C6H11NO2 (space group P-1) / PET-MAD-S 1.6+D3(BJ) (machine-learned potential) / unit cell volume 305.8 Å³ / number of formula units Z 2
CuAgGa4As2Te4 (space group C222) / HSE06 / unit cell volume 648.0 Å³ / number of atoms in the cell 24 / volume per atom 27.00 Å³